With HSE06, we obtain for tetragonal RhPt<sub>2</sub>Al<sub>3</sub> (No. 123) a unit cell volume of 83.72 Å³ and a number of formula units Z of 1.
Calculations on Ti2Si3Se (Cmcm) with r2SCAN yield a unit cell volume (Z = 4) of 366.2 Å³.
With r2SCAN, we obtain for monoclinic ZnSn (No. 12) a volume of the conventional unit cell (4 atoms) of 86.93 Å³ and a volume per atom of 21.73 Å³.
With PET-OMat-S (machine-learned potential), we obtain for orthorhombic TiTaIrCo<sub>5</sub> (No. 25) a unit cell volume (Z = 1) of 98.30 Å³.
With vdW-DF3-opt1, we obtain for tetragonal FeAlGe (No. 129) a unit cell volume of 84.28 Å³ and a number of atoms in the cell of 6.
Calculations on BeSe (P42/mnm) with r2SCAN+D3(BJ)-ATM yield a volume of the unit cell (Z = 4) of 142.1 Å³.
Calculations on orthorhombic chromium antimony trisulfide (No. 62) with PBEsol yield a unit cell volume of 387.9 Å³ and a number of formula units Z of 4.
With PBEsol, we obtain for Ca3Y3P3Te2S (Cm) a unit-cell volume (24 atoms) of 602.4 Å³.
With GFN1-xTB (tight binding), we obtain for rhombohedral Sn<sub>2</sub>Ge<sub>3</sub> (No. 160) a unit-cell volume (hexagonal axes) of 825.8 Å³, a number of formula units Z of 6 and a volume per atom of 27.53 Å³.
With PBEsol, we obtain for Hf4CF3 (Pm-3m) a unit-cell volume (Z = 1) of 106.1 Å³.
Calculations on trigonal Ta<sub>3</sub>Pb<sub>3</sub>C<sub>4</sub>Ge<sub>2</sub> (No. 156) with rev-vdW-DF2 yield a cell volume V (12 atoms) of 230.1 Å³ and a volume per atom of 19.17 Å³.
Calculations on cubic VIrAl<sub>2</sub> (No. 225) with PBEsol yield a volume of the conventional unit cell of 220.8 Å³ and a number of atoms in the cell of 16.
With SG4, we obtain for Pb2Hg2S3Te (Amm2) a volume of the conventional unit cell (16 atoms) of 477.8 Å³.
Calculations on hexagonal Ta<sub>2</sub>MoN<sub>3</sub> (No. 174) with PET-OMat-S (machine-learned potential) yield a volume of the unit cell (6 atoms) of 67.87 Å³.
With r2SCAN+D3(BJ), we obtain for hexagonal zirconium(IV) sulfide (No. 186) a unit-cell volume (Z = 2) of 137.8 Å³ and a volume per atom of 22.97 Å³.
With HSE06, we obtain for tetragonal NbRu<sub>5</sub>NiAl<sub>5</sub> (No. 119) a volume of the unit cell of 320.4 Å³ and a number of atoms in the cell of 24.